Fe6NiIr in No. 123 was studied in r2SCAN, where its resistivity times mean free path along worst axis equals 15.8 ×10⁻¹⁶ Ω m² and its spin polarisation of current equals 84 %.
Within r2SCAN shifted to the HSE06 gap, Gd2Ta2O7Cl2 in No. 12 is found to have a refractive index at 589 nm (at 40° from c) of 2.11, a refractive index at 589 nm (at 16° from a) of 2.14 and a refractive index at 589 nm (along b) of 2.15.
Within r2SCAN, Pd5Sn in Cmme is found to have a colour CIELAB (L*) of 83, a colour CIELAB (a*) of 0.00, a colour CIELAB (b*) of 4 and a colour CIELAB (C*) of 4.
Within r2SCAN+rVV10, Cmcm NiB(010) on R-3 BaSnF6(11-20) is found to have a shortest distance across of 2.24 Å and an interface dipole of 0.326 eV.
La2TcO5 in No. 87 was studied in r2SCAN shifted to the HSE06 gap, where its refractive index at 589 nm (across c) equals 2.56 and its refractive index at 589 nm (along c) equals 2.65.
Sr2MnO2F2 in I4/mmm was studied in PBEsol (remark: not the ground state; doubtful: the run may have ended in a false, metastable or unconverged electronic or spin state), where its largest spin moment on one atom equals 2.829 μB.
Within r2SCAN, CoNi3 in No. 65 is found to have an elastic constant (C44) of 135 GPa, an elastic constant (C55) of 48.0 GPa and an elastic constant (C66) of 133 GPa.
Within r2SCAN+rVV10, La3N2 in No. 12 (remark: the magnetic order is undecided) is found to have a net magnetic moment of 0.3 μB/atom.
Within r2SCAN+U shifted to the HSE06 gap, samarium chromate(V) in No. 98 is found to have a refractive index at long wavelengths of 2.13, an electronic permittivity of 4.54, a refractive index at 589 nm of 2.45, a birefringence at long wavelengths of 0.184, a birefringence at 589 nm of 0.233 and an onset of direct absorption at 1 per μm of 2.28 eV.
Within r2SCAN+rVV10, Rb3PtP2 in No. 15 is found to have a colour CIELAB (L*) of 58, a colour CIELAB (a*) of 1, a colour CIELAB (b*) of -1 and a colour CIELAB (C*) of 1.
Within r2SCAN, the neutral H vacancy (VH) in CsKPdH4 in No. 119 (56-atom cell) is found to have a net spin moment of the cell of 1 μB and a largest spin moment on one atom of 0.185 μB.
CsPu2F8 in C2/m was studied in r2SCAN, where its net magnetic moment equals 0.0 μB/atom.